r2SCAN meta-GGA run on BaNb₂O₃(PO₄)₂ [No. 167] finished: average LO phonon energy = 70 meV